Computed values

compound	space group	theory	remark	result
cubic rubidium hexaiodoplatinate(IV)	Fm-3m	GGA-PBEsol	-	conventional cell volume (36 atoms) 1384 Å³
trigonal Y3CuAu2	P-3m1	PET-OMAD-S (machine-learned potential)	-	conventional cell volume 130.1 Å³; number of atoms in the cell 6
hexagonal AlNbSe2Te2	P-6m2	rev-vdW-DF2	-	conventional cell volume 143.5 Å³; number of atoms in the cell 6
orthorhombic CuGeAsS	Pca2_1	r2SCAN+rVV10	-	conventional cell volume 317.0 Å³; number of formula units Z 4
tetragonal BaSrO2	P4/mmm	PBEsol+D3	-	conventional cell volume 74.91 Å³; number of formula units Z 1; volume per atom 18.73 Å³
SiO2	Cm	BKS (force field)	doubtful	conventional cell volume 1389 Å³; number of atoms in the cell 72; volume per atom 19.29 Å³
trigonal zinc silicon nitride	P3m1	PET-OMat-S (machine-learned potential)	-	conventional cell volume (Z = 1) 43.09 Å³; volume per atom 10.77 Å³
Te2SeO7	Pmn21	r²SCAN	-	conventional cell volume (Z = 2) 313.4 Å³